Simulation summary

Q: What does PET-OMat-S (machine-learned potential) give for ZnHgCdS3 (Imm2)?
A: The volume of the conventional unit cell is 291.3 Å³ and the number of atoms in the cell is 12.

Task: estimate the r2SCAN+rVV10 result for β-WC.
Answer: volume of the conventional unit cell 82.72 Å³ and number of atoms in the cell 8

Q: What does PBEsol give for MoTi4N3 (P63/mmc)?
A: The unit cell volume (16 atoms) is 177.3 Å³.

Task: estimate the LDA result for ordered Hg0.75Zn0.125Cd0.125Te (P1).
Answer: conventional cell volume 509.6 Å³, number of atoms in the cell 16 and volume per atom 31.85 Å³